At the r2SCAN+rVV10 level, YInSeS (R3m) shows an energy separation between the two highest valence bands of 1.25 eV.

At the r²SCAN level, Ba2Ag4Zn3Al (P-4m2, no. 115) shows a ħω_p of 3.93 eV, an RMS Fermi velocity of 5.37 ×10⁵ m/s, a ρλ of 18.6 ×10⁻¹⁶ Ω m², a minimum plasma frequency of 3.36 eV, a largest intraband plasma frequency of 4.19 eV and a ρ × λ (best axis) of 16.1 ×10⁻¹⁶ Ω m².